Calculated properties

chalcopyrite ZnGeSb2 (space group I-42d), at 300 K; r2SCAN+rVV10; frequency below which heat is carried in 100 nm grains (50%) 56 cm-1; frequency below which heat is carried in 100 nm grains (90%) 109 cm-1
Mg2AgF5 (space group Cmcm), at 300 K; r2SCAN; frequency below which heat is carried in 100 nm grains (50%) 107 cm-1; frequency below which heat is carried in 100 nm grains (90%) 337 cm-1
CoBiTeO6 (space group P-31c), at 600 K; r2SCAN+U; frequency below which heat is carried in 100 nm grains (50%) 96 cm-1; frequency below which heat is carried in 100 nm grains (90%) 328 cm-1
orthorhombic VCrO4 (space group Cmcm), at 600 K; r2SCAN+U; frequency below which heat is carried in 100 nm grains (50%) 121 cm-1; frequency below which heat is carried in 100 nm grains (90%) 295 cm-1
MnCa2N3 (space group P-1), at 600 K; r2SCAN; frequency below which heat is carried in 100 nm grains (50%) 96 cm-1; frequency below which heat is carried in 100 nm grains (90%) 326 cm-1
MnMgY2O6 (space group P21/c), at 300 K; r2SCAN+U; frequency below which heat is carried in 100 nm grains (50%) 90 cm-1; frequency below which heat is carried in 100 nm grains (90%) 289 cm-1
CuAs2O4 (space group P42/mbc), at 300 K; r2SCAN; frequency below which heat is carried in 100 nm grains (50%) 169 cm-1; frequency below which heat is carried in 100 nm grains (90%) 476 cm-1
RhOF (space group Pmmn), at 600 K; r2SCAN+rVV10; frequency below which heat is carried in 100 nm grains (50%) 139 cm-1; frequency below which heat is carried in 100 nm grains (90%) 250 cm-1
LaPS (space group Pnma), at 300 K; r2SCAN; frequency below which heat is carried in 100 nm grains (50%) 90 cm-1; frequency below which heat is carried in 100 nm grains (90%) 241 cm-1
ordered CdTe0.25Se0.75 (space group R3m), at 300 K; r2SCAN+rVV10; frequency below which heat is carried in 100 nm grains (50%) 36 cm-1; frequency below which heat is carried in 100 nm grains (90%) 95 cm-1
MgCa5Se6 (space group C2/m), at 600 K; r2SCAN+rVV10; frequency below which heat is carried in 100 nm grains (50%) 75 cm-1; frequency below which heat is carried in 100 nm grains (90%) 135 cm-1
Cr2GaScO6 (space group R3), at 300 K; r2SCAN+U; frequency below which heat is carried in 100 nm grains (50%) 122 cm-1; frequency below which heat is carried in 100 nm grains (90%) 279 cm-1
Cu3Ho3Sb4 (space group I-43d), at 300 K; r2SCAN; frequency below which heat is carried in 100 nm grains (50%) 47 cm-1; frequency below which heat is carried in 100 nm grains (90%) 123 cm-1
AlCuS2 (space group P-4m2), at 300 K; r2SCAN; frequency below which heat is carried in 100 nm grains (50%) 80 cm-1; frequency below which heat is carried in 100 nm grains (90%) 195 cm-1
HfTiS4 (space group P2/m), at 300 K; r2SCAN+rVV10; frequency below which heat is carried in 100 nm grains (50%) 59 cm-1; frequency below which heat is carried in 100 nm grains (90%) 166 cm-1
LaY3V4O16 (space group C222), at 600 K; r2SCAN; frequency below which heat is carried in 100 nm grains (50%) 72 cm-1; frequency below which heat is carried in 100 nm grains (90%) 296 cm-1